monoclinic copper barium tin sulfide (No. 5), holes
functional: HSE06 + SOC
300 K Seebeck coefficient when doped to 1e+18 carriers per cubic centimeter: 665 μV/K
300 K Seebeck coefficient when doped to 1e+19 carriers per cubic centimeter: 467 μV/K
300 K Seebeck coefficient when doped to 1e+20 carriers per cubic centimeter: 274 μV/K
300 K Seebeck coefficient when doped to 1e+21 carriers per cubic centimeter: 101 μV/K

cubic Sr6Si2NF (No. 225), electron transport
functional: HSE06 + SOC
300 K Seebeck coefficient when doped to 1e+18 carriers per cubic centimeter: -326 μV/K
300 K Seebeck coefficient when doped to 1e+19 carriers per cubic centimeter: -151 μV/K
300 K Seebeck coefficient when doped to 1e+20 carriers per cubic centimeter: -53 μV/K